Computed values

r²SCAN's bands fitted to HSE06's (with spin-orbit coupling) predicts that GaAuCd2Te4 [I-42m, no. 121] (temperature: 600, bands: hse06, carriers: holes, doping: 19) has a band gap of the bands used, in HSE06 with spin-orbit coupling of 0.68 eV.